DFT results

- GaAl5N5Sb [R3]: r2SCAN minimum optical phonon frequency ω_min at the Γ point (imaginary modes negative) 116.0 cm^-1, linear CTE α_avg (300 K) 4.387 ppm/K, Gruneisen gamma at 300 K 0.838, isobaric heat capacity at 300 K 215.8 J/(mol K), absolute entropy at 298.15 K 189.0 J/(mol K)
- Ti2TaAl5 [Pmmm]: r2SCAN minimum optical phonon frequency ω_min at the Γ point (imaginary modes negative) 145.9 cm^-1, linear CTE α_avg (300 K) 8.762 ppm/K, Gruneisen gamma at 300 K 1.463, isobaric heat capacity at 300 K 179.92 J/(mol K), absolute entropy at 298.15 K 190.32 J/(mol K)
- ScIrSn [F-43m]: r2SCAN minimum optical phonon frequency ω_min at the Γ point (imaginary modes negative) 130.8 cm^-1, linear CTE α_avg (300 K) 8.787 ppm/K, Gruneisen gamma at 300 K 1.744, isobaric heat capacity at 300 K 74.97 J/(mol K), absolute entropy at 298.15 K 116.16 J/(mol K)
- TaW2Mo [F-43m]: PET-OMAD-S (machine-learned potential) minimum optical phonon frequency ω_min at the Γ point (imaginary modes negative) 165.0 cm^-1, linear CTE α_avg (300 K) 5.126 ppm/K, Gruneisen gamma at 300 K 1.633, isobaric heat capacity at 300 K 95.20 J/(mol K), absolute entropy at 298.15 K 130.44 J/(mol K)
- WC-type RuB: PET-OMAD-S (machine-learned potential) minimum optical phonon frequency ω_min at the Γ point (imaginary modes negative) 567.2 cm^-1, linear CTE α_avg (300 K) 5.500 ppm/K, α_⊥c(300 K) 5.643 ppm/K, linear thermal expansion coefficient parallel to the c axis at 300 K 5.214 ppm/K, Gruneisen gamma at 300 K 1.595, isobaric heat capacity at 300 K 37.34 J/(mol K)
- Pt2CdGa [P4/mmm]: r2SCAN minimum optical phonon frequency ω_min at the Γ point (imaginary modes negative) 58.38 cm^-1, linear CTE α_avg (300 K) 13.61 ppm/K, Gruneisen gamma at 300 K 2.761, isobaric heat capacity at 300 K 100.76 J/(mol K), absolute entropy at 298.15 K 167.04 J/(mol K)
- Te [P3_121]: PBEsol minimum optical phonon frequency ω_min at the Γ point (imaginary modes negative) 80.20 cm^-1, linear CTE α_avg (300 K) 13.91 ppm/K, α_⊥c(300 K) 18.68 ppm/K, Gruneisen gamma at 300 K 1.091, isobaric heat capacity at 300 K 24.86 J/(mol K), absolute entropy at 298.15 K 48.80 J/(mol K) [observed: linear thermal expansion coefficient = 17.2 10⁻⁶/K (273 to 373 K), linear thermal expansion coefficient = 27.51 10⁻⁶/K (in the basal plane, 288 to 343 K, X-ray diffraction), Grüneisen parameter = 1.28 (thermodynamic), heat capacity = 25.6 J/(mol K) (hexagonal, 298 K), standard entropy = 11.88 cal/(mol K) (hexagonal)]
- ZrAl2Si [I4/mmm]: r2SCAN minimum optical phonon frequency ω_min at the Γ point (imaginary modes negative) 102.7 cm^-1, linear CTE α_avg (300 K) 11.04 ppm/K, α_⊥c(300 K) 8.102 ppm/K, linear thermal expansion coefficient parallel to the c axis at 300 K 16.93 ppm/K, Gruneisen gamma at 300 K 1.723, isobaric heat capacity at 300 K 91.64 J/(mol K)
- IrSbTe [P2_13]: PET-OMAD-S (machine-learned potential) minimum optical phonon frequency ω_min at the Γ point (imaginary modes negative) 86.64 cm^-1, linear CTE α_avg (300 K) 6.944 ppm/K, Gruneisen gamma at 300 K 1.471, isobaric heat capacity at 300 K 72.12 J/(mol K), absolute entropy at 298.15 K 105.30 J/(mol K)
- Sc2Se3 [P2_1/m]: PBEsol minimum optical phonon frequency ω_min at the Γ point (imaginary modes negative) 64.20 cm^-1, linear CTE α_avg (300 K) 12.40 ppm/K, Gruneisen gamma at 300 K 0.932, isobaric heat capacity at 300 K 118.80 J/(mol K), absolute entropy at 298.15 K 172.70 J/(mol K)
- Ta2Nb [I4/mmm]: PET-OMAD-S (machine-learned potential) minimum optical phonon frequency ω_min at the Γ point (imaginary modes negative) 124.9 cm^-1, linear CTE α_avg (300 K) 8.101 ppm/K, Gruneisen gamma at 300 K 1.758, isobaric heat capacity at 300 K 73.56 J/(mol K), absolute entropy at 298.15 K 124.32 J/(mol K)
- MgZrIrAl [F-43m]: LDA minimum optical phonon frequency ω_min at the Γ point (imaginary modes negative) 154.6 cm^-1, average high-frequency dielectric constant 19.33, linear CTE α_avg (300 K) 9.077 ppm/K, Gruneisen gamma at 300 K 1.850, isobaric heat capacity at 300 K 91.48 J/(mol K), absolute entropy at 298.15 K 112.92 J/(mol K)
- GaB2NAs2 [P3m1]: PBEsol minimum optical phonon frequency ω_min at the Γ point (imaginary modes negative) 104.1 cm^-1, linear CTE α_avg (300 K) 4.536 ppm/K, α_⊥c(300 K) 4.865 ppm/K, linear thermal expansion coefficient parallel to the c axis at 300 K 3.879 ppm/K, Gruneisen gamma at 300 K 0.868, isobaric heat capacity at 300 K 105.60 J/(mol K)
- CuCNSe [R3m]: PET-OMAD-S (machine-learned potential) minimum optical phonon frequency ω_min at the Γ point (imaginary modes negative) 105.7 cm^-1, linear CTE α_avg (300 K) 9.357 ppm/K, α_⊥c(300 K) 18.94 ppm/K, linear thermal expansion coefficient parallel to the c axis at 300 K -9.817 ppm/K, Gruneisen gamma at 300 K 0.628, isobaric heat capacity at 300 K 82.08 J/(mol K)
- ScInN2 [Pmmm]: PBEsol minimum optical phonon frequency ω_min at the Γ point (imaginary modes negative) 102.8 cm^-1, linear CTE α_avg (300 K) 9.356 ppm/K, Gruneisen gamma at 300 K 1.953, isobaric heat capacity at 300 K 81.96 J/(mol K), absolute entropy at 298.15 K 81.24 J/(mol K)
- CSi7 [Pmm2]: PBEsol minimum optical phonon frequency ω_min at the Γ point (imaginary modes negative) 122.4 cm^-1, linear CTE α_avg (300 K) 2.468 ppm/K, Gruneisen gamma at 300 K 0.432, isobaric heat capacity at 300 K 152.16 J/(mol K), absolute entropy at 298.15 K 140.80 J/(mol K)
- MoV2 [Fd-3m]: r2SCAN minimum optical phonon frequency ω_min at the Γ point (imaginary modes negative) 186.1 cm^-1, linear CTE α_avg (300 K) 5.591 ppm/K, Gruneisen gamma at 300 K 1.411, isobaric heat capacity at 300 K 69.69 J/(mol K), absolute entropy at 298.15 K 81.69 J/(mol K)
- ZrRuSi [Pnma]: PBEsol minimum optical phonon frequency ω_min at the Γ point (imaginary modes negative) 123.4 cm^-1, linear CTE α_avg (300 K) 6.133 ppm/K, Gruneisen gamma at 300 K 1.506, isobaric heat capacity at 300 K 68.82 J/(mol K), absolute entropy at 298.15 K 83.04 J/(mol K)
- Cu6Ga2N [Fm-3m]: PBEsol minimum optical phonon frequency ω_min at the Γ point (imaginary modes negative) 78.59 cm^-1, linear CTE α_avg (300 K) 16.38 ppm/K, Gruneisen gamma at 300 K 2.155, isobaric heat capacity at 300 K 218.88 J/(mol K), absolute entropy at 298.15 K 338.49 J/(mol K)
- Ti2Sn [P6_3/mmc]: PET-OMAD-S (machine-learned potential) minimum optical phonon frequency ω_min at the Γ point (imaginary modes negative) 51.74 cm^-1, linear CTE α_avg (300 K) 13.32 ppm/K, α_⊥c(300 K) 11.32 ppm/K, linear thermal expansion coefficient parallel to the c axis at 300 K 17.34 ppm/K, Gruneisen gamma at 300 K 2.080, isobaric heat capacity at 300 K 71.52 J/(mol K)
- PdSi [P2_13]: PBEsol minimum optical phonon frequency ω_min at the Γ point (imaginary modes negative) 68.82 cm^-1, linear CTE α_avg (300 K) 13.60 ppm/K, Gruneisen gamma at 300 K 2.538, isobaric heat capacity at 300 K 48.58 J/(mol K), absolute entropy at 298.15 K 68.48 J/(mol K) [observed: PdSi (Pnma): linear thermal expansion coefficient = 16 10⁻⁶/K]
- W2RuPt [P4/mmm]: r2SCAN minimum optical phonon frequency ω_min at the Γ point (imaginary modes negative) 112.3 cm^-1, linear CTE α_avg (300 K) 6.467 ppm/K, α_⊥c(300 K) 5.962 ppm/K, linear thermal expansion coefficient parallel to the c axis at 300 K 7.475 ppm/K, Gruneisen gamma at 300 K 2.382, isobaric heat capacity at 300 K 98.08 J/(mol K)
- CsBe4As3 [P4/mmm]: PBEsol minimum optical phonon frequency ω_min at the Γ point (imaginary modes negative) 59.77 cm^-1, linear CTE α_avg (300 K) 16.10 ppm/K, α_⊥c(300 K) 13.52 ppm/K, linear thermal expansion coefficient parallel to the c axis at 300 K 21.27 ppm/K, Gruneisen gamma at 300 K 1.218, isobaric heat capacity at 300 K 172.72 J/(mol K)
- Sr2AuP [Fm-3m]: PBEsol minimum optical phonon frequency ω_min at the Γ point (imaginary modes negative) 74.45 cm^-1, linear CTE α_avg (300 K) 16.93 ppm/K, Gruneisen gamma at 300 K 1.642, isobaric heat capacity at 300 K 99.52 J/(mol K), absolute entropy at 298.15 K 178.20 J/(mol K), birefringence Δn (n_e − n_o) 0.000
- IrGa [Pnma]: PBEsol minimum optical phonon frequency ω_min at the Γ point (imaginary modes negative) 71.98 cm^-1, linear CTE α_avg (300 K) 8.646 ppm/K, Gruneisen gamma at 300 K 2.030, isobaric heat capacity at 300 K 48.74 J/(mol K), absolute entropy at 298.15 K 70.14 J/(mol K)
- TiSi5C6 [P3m1]: r2SCAN minimum optical phonon frequency ω_min at the Γ point (imaginary modes negative) 94.64 cm^-1, linear CTE α_avg (300 K) 1.795 ppm/K, Gruneisen gamma at 300 K 0.524, isobaric heat capacity at 300 K 171.5 J/(mol K), absolute entropy at 298.15 K 128.3 J/(mol K)
- half-Heusler TaPtGa: r2SCAN minimum optical phonon frequency ω_min at the Γ point (imaginary modes negative) 172.3 cm^-1, linear CTE α_avg (300 K) 5.874 ppm/K, Gruneisen gamma at 300 K 1.587, isobaric heat capacity at 300 K 71.61 J/(mol K), absolute entropy at 298.15 K 100.92 J/(mol K)
- rhombohedral BaTiO3: PBEsol minimum optical phonon frequency ω_min at the Γ point (imaginary modes negative) 163.3 cm^-1, α_⊥c(300 K) 7.539 ppm/K, isobaric heat capacity at 300 K 101.95 J/(mol K), absolute entropy at 298.15 K 107.50 J/(mol K) [observed: BaTiO3 (P4mm): heat capacity = 97.69 J/(mol K) (298 K), standard entropy = 107.95 J/(mol K) (298 K); BaTiO3 (tetragonal, P4mm): linear thermal expansion coefficient = 15.7 10⁻⁶/K (single crystal, in the basal plane, 293 K)]
- Ba2TiTaO6 [P4/mmm]: r2SCAN minimum optical phonon frequency ω_min at the Γ point (imaginary modes negative) 102.6 cm^-1, linear CTE α_avg (300 K) 7.832 ppm/K, Gruneisen gamma at 300 K 1.665, isobaric heat capacity at 300 K 207.3 J/(mol K), absolute entropy at 298.15 K 219.4 J/(mol K)
- LiNbO3-type MgTiO3 [R3c]: PBEsol minimum optical phonon frequency ω_min at the Γ point (imaginary modes negative) 241.9 cm^-1, average high-frequency dielectric constant 5.157, linear CTE α_avg (300 K) 7.539 ppm/K, Gruneisen gamma at 300 K 1.283, isobaric heat capacity at 300 K 93.30 J/(mol K), absolute entropy at 298.15 K 75.15 J/(mol K) [observed: MgTiO3 (R-3): linear thermal expansion coefficient = 9.2 10⁻⁶/K (313 to 673 K, commercial dielectric ceramic grade), heat capacity = 91.88 J/(mol K) (298 K); MgTiO3 (geikielite, rhombohedral, R-3): standard entropy = 17.82 cal/(mol K) (298 K)]
- NiAs2 [C2/c]: PBEsol minimum optical phonon frequency ω_min at the Γ point (imaginary modes negative) 39.80 cm^-1, linear CTE α_avg (300 K) -1.617 ppm/K, Gruneisen gamma at 300 K -0.149, isobaric heat capacity at 300 K 69.00 J/(mol K), absolute entropy at 298.15 K 96.12 J/(mol K)
- GaAl3Sb4 [I-42m]: PET-OMAD-S (machine-learned potential) minimum optical phonon frequency ω_min at the Γ point (imaginary modes negative) 63.27 cm^-1, linear CTE α_avg (300 K) 3.431 ppm/K, Gruneisen gamma at 300 K 0.373, isobaric heat capacity at 300 K 184.40 J/(mol K), absolute entropy at 298.15 K 276.32 J/(mol K)